1. protactinium(V) bromide [P21/c]: r2SCAN+rVV10 mean Bader charge (Pa) 2.42 e, mean Bader charge (Br) -0.48 e
2. Y6RhAl2 [P-62m]: r2SCAN mean Bader charge (Y) 1.23 e, mean Bader charge (Rh) -2.98 e, mean Bader charge (Al) -2.21 e
3. NbPdGe [Pnma]: r2SCAN mean Bader charge (Nb) 1.11 e, mean Bader charge (Pd) -0.68 e, mean Bader charge (Ge) -0.43 e
4. HfZrZn2Al [Amm2]: r2SCAN mean Bader charge (Hf) 1.06 e, mean Bader charge (Zr) 1.10 e, mean Bader charge (Zn) -0.96 e, mean Bader charge (Al) -0.25 e
5. vanthoffite Na6Mg(SO4)4: r2SCAN mean Bader charge (Na) 0.90 e, mean Bader charge (Mg) 1.80 e, mean Bader charge (S) 4.09 e, mean Bader charge (O) -1.47 e
6. RbAgPuS3 [Cmcm]: r2SCAN+rVV10 mean Bader charge (Rb) 0.83 e, mean Bader charge (Ag) 0.29 e, mean Bader charge (Pu) 1.92 e, mean Bader charge (S) -1.01 e
7. SrZr(PO4)2 [P-3m1]: r2SCAN mean Bader charge (Sr) 1.72 e, mean Bader charge (Zr) 2.81 e, mean Bader charge (P) 3.90 e, mean Bader charge (O) -1.54 e
8. Sr2Ti2O5 [C2/m]: r2SCAN+U mean Bader charge (Sr) 1.57 e, mean Bader charge (Ti) 1.91 e, mean Bader charge (O) -1.39 e
9. HgGe4I8 [C2/m]: r2SCAN+rVV10 mean Bader charge (Hg) -0.02 e, mean Bader charge (Ge) 0.75 e, mean Bader charge (I) -0.37 e
10. La6PtAu5 [Immm]: r2SCAN mean Bader charge (La) 1.49 e, mean Bader charge (Pt) -1.82 e, mean Bader charge (Au) -1.43 e
11. Bi7Cu4S12 [C2/m]: r2SCAN mean Bader charge (Bi) 1.25 e, mean Bader charge (Cu) 0.52 e, mean Bader charge (S) -0.90 e
12. SrFeAl9 [P63/mmc]: r2SCAN mean Bader charge (Sr) 1.33 e, mean Bader charge (Fe) -5.18 e, mean Bader charge (Al) 0.43 e
13. NiSnBr6 [P-31c]: r2SCAN+U+rVV10 mean Bader charge (Ni) 1.02 e, mean Bader charge (Sn) 1.79 e, mean Bader charge (Br) -0.47 e
14. CaAgGaF6 [P-31c]: r2SCAN mean Bader charge (Ag) 0.82 e, mean Bader charge (Ca) 1.70 e, mean Bader charge (Ga) 2.19 e, mean Bader charge (F) -0.78 e
15. C15H13NO3 [P-1]: r2SCAN+rVV10 mean Bader charge (C) 0.28 e, mean Bader charge (H) 0.06 e, mean Bader charge (O) -1.19 e, mean Bader charge (N) -1.35 e
16. Mg2Ti2Ir3 [R-3m]: r2SCAN mean Bader charge (Mg) 1.54 e, mean Bader charge (Ti) 1.52 e, mean Bader charge (Ir) -2.04 e
17. La5IrSe4 [I4/mmm]: r2SCAN+rVV10 mean Bader charge (La) 1.54 e, mean Bader charge (Ir) -1.88 e, mean Bader charge (Se) -1.46 e
18. La4Rh2Zn5 [P2/m]: r2SCAN mean Bader charge (La) 1.30 e, mean Bader charge (Rh) -1.28 e, mean Bader charge (Zn) -0.53 e
19. SmCo3Ga2 [P6/mmm]: r2SCAN mean Bader charge (Sm) 1.47 e, mean Bader charge (Co) -0.39 e, mean Bader charge (Ga) -0.15 e
20. Sr3Au4As2 [C2/m]: r2SCAN+rVV10 mean Bader charge (Sr) 1.47 e, mean Bader charge (Au) -0.73 e, mean Bader charge (As) -0.75 e
21. C12H24Br2N6S3Zn [R3]: r2SCAN+rVV10 mean Bader charge (N) -1.30 e, mean Bader charge (H) 0.22 e, mean Bader charge (Zn) 0.97 e, mean Bader charge (C) 0.31 e, mean Bader charge (S) -0.23 e, mean Bader charge (Br) -0.70 e
22. Nb4AuC2Se [P-6m2]: r2SCAN mean Bader charge (Nb) 1.50 e, mean Bader charge (Au) -1.11 e, mean Bader charge (C) -1.90 e, mean Bader charge (Se) -1.10 e
23. NiGeS [Pca21]: r2SCAN mean Bader charge (Ni) 0.16 e, mean Bader charge (Ge) 0.53 e, mean Bader charge (S) -0.69 e
24. Ba2LaGaTe5 [Cmc21]: r2SCAN+rVV10 mean Bader charge (Ba) 1.42 e, mean Bader charge (La) 1.73 e, mean Bader charge (Ga) 0.64 e, mean Bader charge (Te) -1.04 e
25. Tl2UNpS6 [P21/c]: r2SCAN+rVV10 mean Bader charge (Tl) 0.67 e, mean Bader charge (U) 2.19 e, mean Bader charge (Np) 2.04 e, mean Bader charge (S) -0.93 e
26. Ta2PdPt6 [C2/m]: r2SCAN mean Bader charge (Ta) 1.77 e, mean Bader charge (Pd) -0.26 e, mean Bader charge (Pt) -0.55 e
27. BaRhIn [P213]: r2SCAN mean Bader charge (Ba) 1.22 e, mean Bader charge (Rh) -1.20 e, mean Bader charge (In) -0.02 e
28. RhPtZn6 [Fmmm]: r2SCAN mean Bader charge (Rh) -0.58 e, mean Bader charge (Pt) -0.95 e, mean Bader charge (Zn) 0.26 e
29. C26H28N6 [P-1]: r2SCAN+rVV10 mean Bader charge (C) 0.23 e, mean Bader charge (H) 0.05 e, mean Bader charge (N) -1.22 e
30. Ni2Se3 [R-3c]: r2SCAN mean Bader charge (Ni) 0.50 e, mean Bader charge (Se) -0.33 e
31. K2Cu2NpTe4 [C2/m]: r2SCAN+rVV10 mean Bader charge (K) 0.79 e, mean Bader charge (Cu) 0.21 e, mean Bader charge (Np) 1.67 e, mean Bader charge (Te) -0.92 e
32. HfTi2Ag [P4/mmm]: r2SCAN mean Bader charge (Ti) 0.65 e, mean Bader charge (Ag) -1.10 e